orthorhombic FeMnYO₅ (Pbam) by r2SCAN+U => net magnetic moment μ 0.25 Bohr magnetons per atom
tetragonal manganese distannide (I4/mcm) by RPBE (remark: in its own antiferromagnetic order) => net magnetic moment μ 0.00 Bohr magnetons per atom
tetragonal Ti₄SrO₉ (P4/n) by hybrid DFT (HSE06) => net magnetic moment μ 0.00 Bohr magnetons per atom
cubic Zr₄BN₃ (Pm3̄m) by DFT (r2SCAN) => net magnetic moment μ 0.00 Bohr magnetons per atom
Rb3Pu2Br8 (C2/m) by r2SCAN+U => net magnetic moment μ 0.85 Bohr magnetons per atom
B4 magnesium selenide by r2SCAN+rVV10 => net magnetic moment μ 0.00 Bohr magnetons per atom
trigonal NiBiTeO₆ (P3̄1c) by DFT (r2SCAN) => net magnetic moment μ 0.00 Bohr magnetons per atom
tetragonal PdCuK₂F₆ (I4/mmm) by DFT (r2SCAN) => net magnetic moment μ 0.00 Bohr magnetons per atom
Mn2GeSe4 (I-42m), -2.4% uniaxial strain along [001], other dimensions held by HSE12s => net magnetic moment μ 0.00 Bohr magnetons per atom
rhombohedral MnCsF₆ (R3̄m), constrained to the CsReF₆ lattice by DFT (r2SCAN) => net magnetic moment μ 0.25 Bohr magnetons per atom
tetragonal Ag₂RbAsS₄ (I4̄2m) by r2SCAN+rVV10 => net magnetic moment μ 0.00 Bohr magnetons per atom
chalcopyrite BeGeN₂ by r2SCAN+rVV10 => net magnetic moment μ 0.00 Bohr magnetons per atom
rhombohedral RbCrC₂O₆ (R3̄) by r2SCAN+U => net magnetic moment μ 0.30 Bohr magnetons per atom
tetragonal NiPt₆Fe (P4/mmm), under biaxial strain of -1% in the (001) plane by DFT-PBEsol => net magnetic moment μ 0.60 Bohr magnetons per atom
tetragonal Al₄Au₃La (P4/mmm) by DFT (r2SCAN) => net magnetic moment μ 0.00 Bohr magnetons per atom
tetragonal silicon tetrafluoride (I4/mmm) by optB86b-vdW => net magnetic moment μ 0.00 Bohr magnetons per atom
BaSrMo2O6 (P4/mmm) by DFT (r2SCAN) => net magnetic moment μ 0.00 Bohr magnetons per atom
tetragonal BiLu₂Ca₇LiS₄F₁₆ (I4mm) by r2SCAN+rVV10 => net magnetic moment μ 0.00 Bohr magnetons per atom
orthorhombic NbMgB₄ (Pmmm) by DFT (r2SCAN) => net magnetic moment μ 0.00 Bohr magnetons per atom
tetragonal Al₃CuCo (I4mm), constrained to the RuCuAl₃ lattice by v2-sregTM => net magnetic moment μ 0.17 Bohr magnetons per atom
tetragonal IrCsP (P4/nmm) by DFT (r2SCAN) => net magnetic moment μ 0.00 Bohr magnetons per atom
TaPd5Al2 (I4/mmm) by DFT (r2SCAN) => net magnetic moment μ 0.02 Bohr magnetons per atom
monoclinic AlNi₂P (P2₁/c) by DFT (r2SCAN) => net magnetic moment μ 0.00 Bohr magnetons per atom
monoclinic Na₃CrBO₇P (P2₁/m) by r2SCAN+U => net magnetic moment μ 0.00 Bohr magnetons per atom